Calculated properties

beta-lead(II) tellurite, point defect V_Pb; HSE (remark: further charges may be stable); (3+/2+) triple donor level above the valence band: 0.28 eV; (3+/2+) triple donor level below the conduction band: 3.54 eV; (2+/2−) transition level above the valence band: 1.22 eV; (2+/2−) transition level below the conduction band: 2.60 eV
Zn16Al13 in I-43m; r²SCAN; unscreened Drude plasma energy: 5.74 eV; position of the lowest plasmon resonance: 14.15 eV; −Re(ε)/Im(ε) at a wavelength of 633 nm: 1.8; solar energy absorption of an opaque layer: 12 %; T_lum (film thickness 10 nm): 8 %; interband ε2 averaged over 800–2500 nm: 133
chromium zirconium tin oxide CrZrSnO6 in No. 102, T = 600 K; r²SCAN+U; cubic force at classical thermal amplitudes (% of harmonic): 20; Γ_4ph as a percentage of Γ_total for heat-carrying phonons: 9; percentage contribution of tunneling to thermal conductivity: 21
SbPS4 (antimony thiophosphate) in No. 2, point defect Sb_i; r²SCAN+rVV10 with HSE06 band edges (remark: further charges may be stable); (3+/−) transition level above the valence band: 1.45 eV; (3+/−) transition level below the conduction band: 1.29 eV
intermetallic Sc4Mg3Al in No. 166; r²SCAN; 3d orbital population per Sc atom (occupied states): 2.0; centre of gravity of the occupied Sc 3d states with respect to the Fermi energy: -1.06 eV; 3p orbital population per Al atom (occupied states): 3.1; centre of gravity of the occupied Al 3p states with respect to the Fermi energy: -1.99 eV
FeRh4PdGa2 in P4/mmm; r²SCAN; imaginary dielectric function ε2 (interband only) at 3 eV: 18; imaginary dielectric function ε2 (interband only) at 5 eV: 6.4
B2S4Sn in No. 66; r²SCAN + spin-orbit coupling; intrinsic a-axis thermopower at 900 K: 546 μV/K; thermoelectric power of the undoped crystal parallel to the b axis at 900 K: 287 μV/K; thermopower S (undoped, c direction, 900 K): 173 μV/K
TaNi2Ga on Si(110); r²SCAN with HSE06 band edges (remark: this method failed its lab check); electron Schottky barrier: 0.45 eV; hole Schottky barrier: 0.67 eV
tetragonal trilead tetraoxide, point defect Hf_Pb (6-fold site), 1/12 substitution; LDA; theoretical largest spacing between adjacent energy levels near the Fermi level: 1.166 eV; theoretical energy gap between occupied and unoccupied states: 1.166 eV; vs observed: undoped Pb3O4 (red lead, P42/mbc): band gap 2.25 eV
copper carbide Cu2C in No. 164; r²SCAN (remark: the magnetic order is undecided); magnetization M: 0.01 μ_B/atom
Ba2Sr2P2O in I4/mmm; r²SCAN+rVV10; shear modulus: 32 GPa; Young's modulus E: 80 GPa
BaCaCuGe in R3m; GGA-PBEsol; lowest optical-branch frequency at the BZ center (negative for an imaginary mode): 72.17 cm^-1; basal-plane ρe-ph at room temperature: 74.59 μΩ-cm; phonon-limited resistivity along the c axis at room temperature: 193.3 μΩ-cm; EPC constant λ: 0.553; electron MFP at room temperature: 2.806 nm
Ca2OsO6 in P-3; GGA-PBEsol; lowest optical-branch frequency at the BZ center (negative for an imaginary mode): 104.3 cm^-1
intermetallic MgLaAgPb2 in No. 119; r²SCAN-L; E_form: -0.30 eV atom⁻¹
CaP2O6 (calcium metaphosphate) in No. 9, point defect Na_Ca, 4a site (0, 0.05, 0), most favorable growth conditions for the defect; r²SCAN with HSE06 band edges (remark: further charges may be stable); formation energy E_f of the defect with charge 0 for a Fermi level at the top of the valence band: 1.46 eV; formation energy E_f of the defect with charge -1 for a Fermi level at the top of the valence band: 3.48 eV
yttrium niobium carbide Y6Nb21C26 in No. 225; r²SCAN; bulk modulus B: 252 GPa
Cu2CdSiS4 in I-42m, at 600 K; r²SCAN; median phonon MFP for thermal transport: 52 nm; median group velocity of heat-carrying phonons: 2.5 km/s; thermal-conductivity-weighted median phonon lifetime: 20 ps
barium silver silicide Ba2AgSi3 in No. 70, point defect Sb_Si, crystallographic site 16f, atomic coordinates (0.12, 0.47, 0.12); r²SCAN with HSE06 band edges; (+/0) donor level above the valence band: 0.16 eV; donor ionization energy (+/0): 0.01 eV
potassium praseodymium holmium telluride K3Pr2HoTe6 in No. 12; r²SCAN+rVV10; density of states effective mass for electrons: 1.3 m_e; electron effective density of states (Nc) at room temperature: 3.9e+19 cm^-3; spacing of the two lowest CBs: 0.20 eV; valence-band hole effective mass: 0.55 m_e; hole density-of-states effective mass: 0.99 m_e; valence band effective density of states Nv at room temperature: 2.5e+19 cm^-3
lanthanum zirconium fluoride LaZrF7 in No. 4; r²SCAN; per-axis rms displacement of La atoms from equilibrium at 298 K: 0.085 Å; per-axis rms displacement of Zr atoms from equilibrium at 298 K: 0.085 Å; per-axis rms displacement of F atoms from equilibrium at 298 K: 0.157 Å
intermetallic V2Pd4Au3 in No. 71; r²SCAN; maximum local magnetic moment: 1.73 μB; magnetization: 0.00 T; magnitude of the spin polarization at the Fermi level: 0.00 %; ferromagnetic stabilization energy relative to the lowest competing magnetic order: -143 meV per magnetic atom
intermetallic PdAu2Zn2 in No. 166; r²SCAN; unscreened Drude plasma energy: 6.92 eV; lowest principal unscreened plasma frequency: 5.24 eV; −Re(ε)/Im(ε) at a wavelength of 633 nm: 1.2; solar energy absorption of an opaque layer: 27 %; T_lum (film thickness 10 nm): 38 %; width of the energy range where the principal components of Re ε differ in sign: 0.00 eV
HfNiPdPt in Pmmm; r²SCAN; ωp: 2.53 eV; root-mean-square Fermi velocity: 5.88 ×10⁵ m/s; resistivity–mean free path product (ρλ): 54.8 ×10⁻¹⁶ Ω m²; lowest plasma frequency ωp: 2.43 eV; highest plasma frequency ωp in any direction: 2.60 eV; ρ0λ along the best axis: 51.1 ×10⁻¹⁶ Ω m²
HKNaP in No. 156, under uniaxial strain of +1.5% in the [11-20] direction; r²SCAN+D3(BJ); theoretical minimum direct band gap: 1.792 eV
barium palladium antimonide Ba3Pd2Sb3 in No. 63, 121Sb Mössbauer spectrum; r²SCAN+rVV10; mean isomer shift δ with respect to InSb: 0.87 mm/s
orthorhombic ZnSiN2 in Pna21, interstitial N, in the growth that favours it most; r²SCAN with HSE06 band edges; formation energy E_f of the defect with charge -3 for a Fermi level at the top of the valence band: 18.62 eV
K3NpO2F5 in I41/amd; HSE; theoretical band gap: 3.99 eV
a-Si-K-O (cation ratio Si:K = 87:13); r²SCAN+rVV10 (remark: a learned potential made the glass); density d: 2.20 g/cc
HgS3Se3Zn5 in No. 156; HSE; lowest optical-branch frequency at the BZ center (negative for an imaginary mode): 26.81 cm^-1
CHfNZr in No. 156, point defect Ta_Hf (next to 6 C), 1/8 substitution; PET-OMAD-S (machine-learned potential); energy of substitution: 0.05 eV
aluminum molybdenum rhenium nitride Al8Mo11ReN24 in No. 38; r²SCAN; magnetization M: 0.00 μ_B/atom
BaO8P2Pt in No. 12; r²SCAN; formation energy relative to the convex hull: 0.0 meV/atom; energy of cohesion: 5.32 eV atom⁻¹; ρ_calc: 5.34 g/cc; formation energy E_f calculated with spin–orbit coupling (SOC): -2.230 eV atom⁻¹